1. Cu0.25Ag0.75GaS2 in I-42d, random solid solution: DFT-HSE06 calculated VBM–CBM gap 2.11 eV
2. KV(SO4)2 in C2/m: DFT-HSE06 calculated VBM–CBM gap 3.22 eV